DFT results

crystal & symmetry & system & method & remark & result & experimental value \\
\hline
SiTi2 & #140 & - & r2SCAN, harmonic & - & r2SCAN ratio of the top to the bottom of the first phonon gap (1 if gapless) 1; phonon zero-point energy computed with the r2SCAN functional 50.1 meV/atom; S_vib(298 K, r2SCAN) 64.8 J/(mol K) & - \\
Zr2NiSi & P21/m & - & r2SCAN, harmonic, at constant volume & - & r²SCAN-calculated harmonic lattice heat capacity C_v at 298 K 92.0 J/(mol K) & - \\
AsGa & #194 & - & PET-OMAD-S (machine-learned potential) & - & S(298.15 K) 86.36 J/(mol K) & AsGa (zincblende, F-43m): standard entropy 63 J/(mol K) (298 K) \\
Al2Au8In & #12 & - & r2SCAN meta-GGA & - & hull distance 23 meV/atom; E_coh per atom 3.58 eV/atom; electronic density of states at the Fermi level N(E_F) 0.23 per eV per atom; bare Sommerfeld coefficient 6.1 mJ/(mol K²); density 14.92 g/cc; spin-orbit-corrected formation energy per atom -0.226 eV/atom & - \\
Ni2Sn3 & - & film, in (0001) orientation,, roughly 12 Å in thickness, outermost Sn sites occupied by Ge & PBEsol+DMFT & - & Sommerfeld coefficient 7.215 mJ/(mol K²) & - \\
AuHfNb & #129 & (100) surface plane, slab thickness = 3.4 Å & PBEsol+DMFT & - & Sommerfeld coefficient 5.676 mJ/(mol K²) & - \\
CuHfIrTi & #216 & - & r2SCAN meta-GGA & - & hull distance 94 meV/atom; E_coh per atom 6.07 eV/atom; electronic density of states at the Fermi level N(E_F) 0.85 per eV per atom; bare Sommerfeld coefficient 7.96 mJ/(mol K²); density 12.56 g/cc; spin-orbit-corrected formation energy per atom -0.560 eV/atom & - \\
Fe3Sn2 & #166 & at 1.5 GPa & PBEsol+DMFT & - & Sommerfeld coefficient 114.20 mJ/(mol K²) & - \\
double perovskite Ca2CrO6Sb & - & - & r2SCAN+U & - & lattice vibrational entropy at 50 K 6 J/(mol K); lattice vibrational entropy at 100 K 34 J/(mol K); lattice vibrational entropy at 200 K 109 J/(mol K); lattice vibrational entropy at 298 K 178 J/(mol K); lattice vibrational entropy at 600 K 328 J/(mol K); lattice vibrational entropy at 1000 K 449 J/(mol K) & - \\
AmLa4N5 & #79 & - & r2SCAN meta-GGA & - & hull distance 35 meV/atom; E_coh per atom 5.64 eV/atom; electronic density of states at the Fermi level N(E_F) 0.09 per eV per atom; bare Sommerfeld coefficient 2.2 mJ/(mol K²); density 7.93 g/cc; spin-orbit-corrected formation energy per atom -1.477 eV/atom & - \\
As2Cl9Cs2Rb & #164 & - & r2SCAN+rVV10 & - & C_V at 50 K 167 J/(mol K); C_V at 100 K 263 J/(mol K); C_V at 200 K 321 J/(mol K); C_V at 298 K 336 J/(mol K); C_V at 600 K 346 J/(mol K); C_V at 1000 K 349 J/(mol K) & - \\
CaNSr & #156 & - & r2SCAN+rVV10 & - & hull distance 22 meV/atom; E_coh per atom 3.79 eV/atom; electronic density of states at the Fermi level N(E_F) 0.27 per eV per atom; bare Sommerfeld coefficient 1.89 mJ/(mol K²); density 2.97 g/cc & - \\
a-Sb3Te7 & - & - & r2SCAN+rVV10 & a learned potential made the glass & vibrational entropy (300 K) 6.16 k_B per atom; vibrational zero-point energy 16.4 meV/atom & - \\
CdCl2O2Pb2 & #12 & - & r2SCAN+rVV10 & - & lattice vibrational entropy at 50 K 45.5 J/(mol K); lattice vibrational entropy at 100 K 106.4 J/(mol K); lattice vibrational entropy at 200 K 194.6 J/(mol K); lattice vibrational entropy at 298 K 255.5 J/(mol K); lattice vibrational entropy at 600 K 371.0 J/(mol K); lattice vibrational entropy at 1000 K 459.2 J/(mol K) & - \\
Mg2NiO3 & #12 & - & r2SCAN+U, quasi-harmonic to first order, at constant pressure, with the electrons' part, if any & - & C_p(300 K) from r2SCAN+U 115.8 J/(mol K) & - \\
a-GeSe9 & - & - & r2SCAN+rVV10 & a learned potential made the glass & vibrational entropy (300 K) 5.23 k_B per atom; vibrational zero-point energy 25.5 meV/atom & - \\
AsSc3Te & #11 & - & PBEsol, harmonic & - & ratio of upper to lower edge frequency of the lowest phonon band gap (PBEsol, 1 if no gap) 1; harmonic ZPVE at the GGA-PBEsol level 31.5 meV/atom; S_vib (298 K, PBEsol) 165.5 J/(mol K) & - \\
Nb3Au & Pm-3n & - & DFT (PBEsol) & - & lowest zone-center optical phonon frequency (negative if imaginary) 82.01 cm⁻¹; isotropically averaged linear thermal expansion coefficient (TEC) at 300 K 7.498 ppm/K; average Grüneisen parameter at 300 K 1.905; isobaric heat capacity at 300 K 100.52 J/(mol K); S(298.15 K) 149.64 J/(mol K) & - \\
RbMnTe2 & I-4m2 & - & r2SCAN+rVV10 & - & hull distance 138 meV/atom; E_coh per atom 3.06 eV/atom; electronic density of states at the Fermi level N(E_F) 0.38 per eV per atom; bare Sommerfeld coefficient 3.56 mJ/(mol K²); density 4.76 g/cc; spin-orbit-corrected formation energy per atom -0.731 eV/atom & - \\
Ag2Cl6Na3 & #166 & - & r2SCAN+rVV10 & - & hull distance 46 meV/atom; E_coh per atom 3.02 eV/atom; electronic density of states at the Fermi level N(E_F) 0.63 per eV per atom; bare Sommerfeld coefficient 16.3 mJ/(mol K²); density 3.43 g/cc & - \\
NiP3Rh4Y2 & #115 & - & r2SCAN meta-GGA & - & hull distance 63 meV/atom; E_coh per atom 5.56 eV/atom; electronic density of states at the Fermi level N(E_F) 0.53 per eV per atom; bare Sommerfeld coefficient 12.6 mJ/(mol K²); density 7.82 g/cc & - \\
AlMnNiPd & #216 & - & r2SCAN meta-GGA & - & hull distance 62 meV/atom; E_coh per atom 4.45 eV/atom; electronic density of states at the Fermi level N(E_F) 0.54 per eV per atom; bare Sommerfeld coefficient 5.12 mJ/(mol K²); density 7.69 g/cc & - \\
rocksalt LaSe & - & - & PET-OMAD-S (machine-learned potential) & - & isotropically averaged linear thermal expansion coefficient (TEC) at 300 K 7.625 ppm/K; average Grüneisen parameter at 300 K 1.326; isobaric heat capacity at 300 K 48.90 J/(mol K); S(298.15 K) 83.92 J/(mol K) & heat capacity 11.757 cal/(mol K) (298 K), standard entropy 19.4 cal/(mol K) (298 K) \\
Mo2Pt3Rh3 & #187 & - & r2SCAN meta-GGA & - & hull distance 61 meV/atom; E_coh per atom 5.82 eV/atom; electronic density of states at the Fermi level N(E_F) 1.16 per eV per atom; bare Sommerfeld coefficient 21.92 mJ/(mol K²); density 15.41 g/cc; spin-orbit-corrected formation energy per atom -0.241 eV/atom & - \\